DFT results

crystal, functional, remark, result
"SiAlOxNy glass (Si:Al = 93:7, O:N = 9:91)", r2SCAN+rVV10, a learned potential made the glass, harmonic c_V at 100 K 0.160 J/g·K; harmonic c_V at 150 K 0.312 J/g·K; harmonic c_V at 200 K 0.455 J/g·K; harmonic c_V at 250 K 0.581 J/g·K; harmonic c_V at room temperature 0.689 J/g·K; harmonic c_V at 400 K 0.850 J/g·K
"Si–C–H glass (85 at.% Si, 7 at.% C and 8 at.% H, ρ = 2.114 g/cm³)", r2SCAN+rVV10, a learned potential made the glass, harmonic c_V at 100 K 0.304 J/g·K; harmonic c_V at 150 K 0.479 J/g·K; harmonic c_V at 200 K 0.608 J/g·K; harmonic c_V at 250 K 0.698 J/g·K; harmonic c_V at room temperature 0.761 J/g·K; harmonic c_V at 400 K 0.840 J/g·K
Al0.65Ti0.19La0.16O1.595 glass, r2SCAN+rVV10, a learned potential made the glass, harmonic c_V at 500 K 0.744 J/g·K; harmonic c_V at 600 K 0.778 J/g·K
amorphous Si51C28N15H6 at 2.191 g/cm³, r2SCAN+rVV10, a learned potential made the glass, harmonic c_V at 500 K 1.01 J/g·K; harmonic c_V at 600 K 1.07 J/g·K
amorphous Hf75Al25 oxide, r2SCAN+rVV10, a learned potential made the glass, harmonic c_V at 500 K 0.370 J/g·K; harmonic c_V at 600 K 0.384 J/g·K
amorphous B73H27 at 2.136 g/cm³, r2SCAN+rVV10, a learned potential made the glass; the glass is under strong stress; the alloy has partly unmixed, harmonic c_V at 500 K 1.94 J/g·K; harmonic c_V at 600 K 2.16 J/g·K
glassy Co0.83Nb0.12Ta0.05, DFT (r2SCAN), a learned potential made the glass; some cells are partly ordered, harmonic c_V at 500 K 0.351 J/g·K; harmonic c_V at 600 K 0.354 J/g·K
amorphous Sb45Ge25Te16Se14, r2SCAN+rVV10, a learned potential made the glass, harmonic c_V at 100 K 0.184 J/g·K; harmonic c_V at 150 K 0.210 J/g·K; harmonic c_V at 200 K 0.222 J/g·K; harmonic c_V at 250 K 0.227 J/g·K; harmonic c_V at room temperature 0.231 J/g·K; harmonic c_V at 400 K 0.234 J/g·K
amorphous Si55Ca37Ti8 oxide, r2SCAN+rVV10, a learned potential made the glass, harmonic c_V at 100 K 0.286 J/g·K; harmonic c_V at 150 K 0.438 J/g·K; harmonic c_V at 200 K 0.557 J/g·K; harmonic c_V at 250 K 0.651 J/g·K; harmonic c_V at room temperature 0.726 J/g·K; harmonic c_V at 400 K 0.834 J/g·K
"SiBOxNy glass (Si:B = 92:8, O:N = 9:91)", r2SCAN+rVV10, a learned potential made the glass, harmonic c_V at 100 K 0.162 J/g·K; harmonic c_V at 150 K 0.313 J/g·K; harmonic c_V at 200 K 0.457 J/g·K; harmonic c_V at 250 K 0.585 J/g·K; harmonic c_V at room temperature 0.695 J/g·K; harmonic c_V at 400 K 0.861 J/g·K
O0.4545Hf0.1818Si0.1818N0.1818 glass, r2SCAN+rVV10, a learned potential made the glass, harmonic c_V at 100 K 0.136 J/g·K; harmonic c_V at 150 K 0.206 J/g·K; harmonic c_V at 200 K 0.264 J/g·K; harmonic c_V at 250 K 0.312 J/g·K; harmonic c_V at room temperature 0.350 J/g·K; harmonic c_V at 400 K 0.404 J/g·K
amorphous Sn56Zn44 oxide, r2SCAN+rVV10, a learned potential made the glass, harmonic c_V at 500 K 0.478 J/g·K; harmonic c_V at 600 K 0.493 J/g·K
Ge0.15Te0.85 glass, r2SCAN+rVV10, a learned potential made the glass, harmonic c_V at 100 K 0.173 J/g·K; harmonic c_V at 150 K 0.191 J/g·K; harmonic c_V at 200 K 0.198 J/g·K; harmonic c_V at 250 K 0.202 J/g·K; harmonic c_V at room temperature 0.204 J/g·K; harmonic c_V at 400 K 0.206 J/g·K
glassy W0.58Ta0.37Y0.05, DFT (r2SCAN), a learned potential made the glass; some cells are partly ordered, harmonic c_V at 100 K 0.104 J/g·K; harmonic c_V at 150 K 0.122 J/g·K; harmonic c_V at 200 K 0.129 J/g·K; harmonic c_V at 250 K 0.133 J/g·K; harmonic c_V at room temperature 0.135 J/g·K; harmonic c_V at 400 K 0.137 J/g·K
Zr0.38Nb0.33Hf0.29O2.165 glass, r2SCAN+rVV10, a learned potential made the glass, harmonic c_V at 500 K 0.462 J/g·K; harmonic c_V at 600 K 0.478 J/g·K
amorphous Sn58Al23In19 oxide, r2SCAN+rVV10, a learned potential made the glass, harmonic c_V at 100 K 0.160 J/g·K; harmonic c_V at 150 K 0.246 J/g·K; harmonic c_V at 200 K 0.315 J/g·K; harmonic c_V at 250 K 0.368 J/g·K; harmonic c_V at room temperature 0.408 J/g·K; harmonic c_V at 400 K 0.459 J/g·K
glassy Fe0.65B0.35, DFT (r2SCAN), a learned potential made the glass, harmonic c_V at 500 K 0.570 J/g·K; harmonic c_V at 600 K 0.584 J/g·K
Ta0.8Hf0.13Si0.07O2.4 glass, r2SCAN+rVV10, a learned potential made the glass, harmonic c_V at 100 K 0.128 J/g·K; harmonic c_V at 150 K 0.188 J/g·K; harmonic c_V at 200 K 0.234 J/g·K; harmonic c_V at 250 K 0.269 J/g·K; harmonic c_V at room temperature 0.296 J/g·K; harmonic c_V at 400 K 0.333 J/g·K
B0.7Si0.3O1.65 glass, r2SCAN+rVV10, a learned potential made the glass, harmonic c_V at 500 K 1.13 J/g·K; harmonic c_V at 600 K 1.22 J/g·K
amorphous Fe39Co34B27, DFT (r2SCAN), a learned potential made the glass, harmonic c_V at 500 K 0.522 J/g·K; harmonic c_V at 600 K 0.533 J/g·K
"Si–C–N–H glass (51 at.% Si, 21 at.% C, 15 at.% N and 13 at.% H, ρ = 2.253 g/cm³)", r2SCAN+rVV10, a learned potential made the glass, harmonic c_V at 100 K 0.209 J/g·K; harmonic c_V at 150 K 0.380 J/g·K; harmonic c_V at 200 K 0.534 J/g·K; harmonic c_V at 250 K 0.666 J/g·K; harmonic c_V at room temperature 0.772 J/g·K; harmonic c_V at 400 K 0.926 J/g·K
In0.5Ge0.3Si0.2O1.75 glass, r2SCAN+rVV10, a learned potential made the glass, harmonic c_V at 500 K 0.526 J/g·K; harmonic c_V at 600 K 0.547 J/g·K
Si0.36Al0.32Ti0.25P0.07O1.875 glass, r2SCAN+rVV10, a learned potential made the glass, harmonic c_V at 100 K 0.255 J/g·K; harmonic c_V at 150 K 0.408 J/g·K; harmonic c_V at 200 K 0.536 J/g·K; harmonic c_V at 250 K 0.640 J/g·K; harmonic c_V at room temperature 0.725 J/g·K; harmonic c_V at 400 K 0.849 J/g·K
In0.57Ga0.33Al0.1O1.5 glass, r2SCAN+rVV10, a learned potential made the glass, harmonic c_V at 100 K 0.179 J/g·K; harmonic c_V at 150 K 0.262 J/g·K; harmonic c_V at 200 K 0.328 J/g·K; harmonic c_V at 250 K 0.377 J/g·K; harmonic c_V at room temperature 0.413 J/g·K; harmonic c_V at 400 K 0.459 J/g·K
"SiO2–CaO–MgO–Na2O–Li2O glass (57.5 mol% SiO2, 18.3 mol% CaO, 9.9 mol% MgO, 11 mol% Na2O, 3.3 mol% Li2O)", r2SCAN+rVV10, a learned potential made the glass, harmonic c_V at 500 K 0.995 J/g·K; harmonic c_V at 600 K 1.05 J/g·K
amorphous Si78Ge12Al10 oxide, r2SCAN+rVV10, a learned potential made the glass, harmonic c_V at 500 K 0.901 J/g·K; harmonic c_V at 600 K 0.959 J/g·K
Ge0.11Te0.23Se0.66 glass, r2SCAN+rVV10, a learned potential made the glass, harmonic c_V at 500 K 0.274 J/g·K; harmonic c_V at 600 K 0.276 J/g·K
Ge0.07Sb0.23Se0.2S0.5 glass, r2SCAN+rVV10, a learned potential made the glass, harmonic c_V at 100 K 0.238 J/g·K; harmonic c_V at 150 K 0.293 J/g·K; harmonic c_V at 200 K 0.324 J/g·K; harmonic c_V at 250 K 0.343 J/g·K; harmonic c_V at room temperature 0.354 J/g·K; harmonic c_V at 400 K 0.366 J/g·K
B0.68Ge0.16Si0.16O1.66 glass, r2SCAN+rVV10, a learned potential made the glass, harmonic c_V at 500 K 0.980 J/g·K; harmonic c_V at 600 K 1.06 J/g·K
Ge0.16S0.84 glass, r2SCAN+rVV10, a learned potential made the glass, harmonic c_V at 100 K 0.326 J/g·K; harmonic c_V at 150 K 0.426 J/g·K; harmonic c_V at 200 K 0.494 J/g·K; harmonic c_V at 250 K 0.537 J/g·K; harmonic c_V at room temperature 0.565 J/g·K; harmonic c_V at 400 K 0.597 J/g·K
Si0.46Te0.54 glass, r2SCAN+rVV10, a learned potential made the glass, harmonic c_V at 500 K 0.293 J/g·K; harmonic c_V at 600 K 0.296 J/g·K
Sb0.16Te0.57S0.27 glass, r2SCAN+rVV10, a learned potential made the glass, harmonic c_V at 500 K 0.243 J/g·K; harmonic c_V at 600 K 0.245 J/g·K